At the PBEsol level, Co2 Ge1 Ni4 Pt2 Si3 (I4mm) shows a DOS within ~0.4 eV of E_F of 0.688 states/eV per atom and an alloy formation enthalpy from the P4mm parent compounds CoPtNi2Ge2 and CoPtNi2Si2 of 1.637 meV per atom.

At the HSE06 level, Hf6 Pd1 Sn1 (P3) shows a DOS within ~0.4 eV of E_F of 0.639 states/eV per atom.

At the r2SCAN level, a Sn-for-Ge substitution (site 2 of 4) in Ge6 Ta5 V5 (Amm2) (1 in 12) shows a DOS within ~0.4 eV of E_F of 0.610 states/eV per atom.

At the r2SCAN level, Mo substituting for Co in B2 CoAl (Pm-3m) (1 in 16) shows a DOS within ~0.4 eV of E_F of 0.446 states/eV per atom.

At the PBEsol level, Mn6 Mo2 Si3 V1 (C2/m) shows a DOS within ~0.4 eV of E_F of 0.740 states/eV per atom.

At the PBEsol level, Al2 C1 Ir1 Ni4 Ru1 (P4/mmm) (+1.2% uniaxial strain along [110]) shows a DOS within ~0.4 eV of E_F of 0.631 states/eV per atom, an elastic strain energy of 0.970 meV per atom and a uniaxial stress (tension positive) of 2.270 GPa.

According to PBEsol, a neutral Se vacancy defect (6-fold site) in Mg1 Sc3 Se8 Y3 (R-3m) (30-atom cell) has a DOS within ~0.4 eV of E_F of 0.324 states/eV per atom.

According to PBEsol, ZnCrNiO4 (Imma) has a DOS within ~0.4 eV of E_F of 0.422 states/eV per atom, a DOS spin polarization near E_F of 94.25 % and a largest on-site spin moment of 2.176 μB.

According to r2SCAN, Mn2B (Fddd) (+3% biaxial strain in the (100) plane, other dimensions held) has a DOS within ~0.4 eV of E_F of 1.058 states/eV per atom, an elastic strain energy of 36.54 meV per atom and an average in-plane stress (σ_xx + σ_yy)/2 (tensile > 0) of 21.29 GPa.

According to PBEsol, As2 Hf1 Pb2 Zr3 (P3m1) has a DOS within ~0.4 eV of E_F of 0.632 states/eV per atom.

According to PBEsol, ZrRh2Cu (Fm-3m) has a DOS within ~0.4 eV of E_F of 0.725 states/eV per atom.

At the HSE06 level, Co6 W7 (R-3m) (+2.4% biaxial strain in the (10-10) plane, other dimensions held) shows a DOS within ~0.4 eV of E_F of 0.524 states/eV per atom.

According to PBEsol, ordered Fe5Al0.5Ga2.5 (Immm) has a DOS within ~0.4 eV of E_F of 0.839 states/eV per atom, a DOS spin polarization near E_F of -53.87 % and a largest on-site spin moment of 2.099 μB.

At the HSE06 level, a W-for-Nb substitution in Mo1 Nb1 Ru6 (P4/mmm) (1 in 4) shows a DOS within ~0.4 eV of E_F of 0.771 states/eV per atom.

At the rev-vdW-DF2 level, As1 Ge1 Te2 Zr2 (P-4m2) shows a DOS within ~0.4 eV of E_F of 0.360 states/eV per atom.

At the MS-B86bl level, a neutral Rh vacancy defect (11-fold site) in Hf1 P3 Rh6 Si1 (P-6) (33-atom cell) shows a DOS within ~0.4 eV of E_F of 0.446 states/eV per atom.

According to r²SCAN+SOC, Sc1 W5 (P2/m) has a DOS within ~0.4 eV of E_F of 0.614 states/eV per atom.

At the r²SCAN+D3(BJ) level, a Li-for-Mg substitution (site 3 of 3) in Al1 Mg2 Pt3 (Cmmm) (1 in 12) shows a DOS within ~0.4 eV of E_F of 0.205 states/eV per atom.

According to r²SCAN+SOC, an Au-for-Pt substitution in Pt1 Te5 (Cmmm) (1 in 6) has a DOS within ~0.4 eV of E_F of 0.313 states/eV per atom.

At the HSEsol level, Al2 O9 Sr3 Zr1 (P-3m1) shows a DOS within ~0.4 eV of E_F of 0.383 states/eV per atom.

According to PBEsol, a neutral Ir-on-Ga antisite in Ga3 Ir2 Sc3 (P31m) (24-atom cell) has a DOS within ~0.4 eV of E_F of 0.635 states/eV per atom.

At the r2SCAN level, a Pt-for-Au substitution (14-fold site) in Au6 Ca1 Si2 (P4/mmm) (1 in 24) shows a DOS within ~0.4 eV of E_F of 0.260 states/eV per atom.

According to PBEsol, a neutral Ni vacancy defect in Cu1 In1 Ni4 (F-43m) (24-atom cell) has a DOS within ~0.4 eV of E_F of 1.016 states/eV per atom, a DOS spin polarization near E_F of -9.08 %, a total magnetization of the cell of 2.041 μB and a largest on-site spin moment of 0.202 μB.

At the HSE06 level, Mn3 P1 (I-4) shows a DOS within ~0.4 eV of E_F of 0.341 states/eV per atom, a DOS spin polarization near E_F of -6.88 % and a largest on-site spin moment of 3.284 μB.

According to mBEEF, Au2 Cu2 O3 (I41/amd) (remark: doubtful) has a DOS within ~0.4 eV of E_F of 0.174 states/eV per atom and a largest on-site spin moment of 0.637 μB.

According to rev-vdW-DF2, a Ta-for-Nb substitution (14-fold site) in Mo1 Nb5 Ti2 (I4/mmm) (1 in 20) has a DOS within ~0.4 eV of E_F of 1.464 states/eV per atom.

According to revTPSS, Ir1 O4 Ru1 (Cmmm) has a DOS within ~0.4 eV of E_F of 0.480 states/eV per atom.

According to mBEEF, Mo1 Pb1 Sn1 (Ima2) has a DOS within ~0.4 eV of E_F of 0.490 states/eV per atom and an alloy formation enthalpy from the I4/mcm parent compounds MoSn2 and MoPb2 of 14.25 meV per atom.

According to HSE06, a neutral Mg-on-Sc antisite (13-fold site) in Cu1 Mg3 Sc4 (P4/mmm) (32-atom cell) has a DOS within ~0.4 eV of E_F of 0.640 states/eV per atom.

At the HSE12s+SOC level, C4 Nb1 Sc1 Ti1 Zr1 (Imma) shows a DOS within ~0.4 eV of E_F of 0.128 states/eV per atom.

According to HSE06, a neutral Zr-on-Pb antisite in Zr5Pb3Se (P63/mcm) (36-atom cell) has a DOS within ~0.4 eV of E_F of 0.416 states/eV per atom.

At the r²SCAN+rVV10 level, B1 Ga1 In2 Sb4 (Pm) shows a DOS within ~0.4 eV of E_F of 0.114 states/eV per atom.